Simulation summary

Within r²SCAN, orthorhombic CeEuPt<sub>2</sub>Ge<sub>4</sub> (space group No. 38) is found to have a hull distance of 2 meV/atom, a cohesive energy (E<sub>coh</sub>) of 5.03 eV atom⁻¹, an electronic DOS g(E<sub>F</sub>) of 0.59 per eV per atom, a band value of the electronic specific heat coefficient of 11.04 mJ/(mol K²) and a crystallographic density D<sub>x</sub> of 9.71 g/cm³.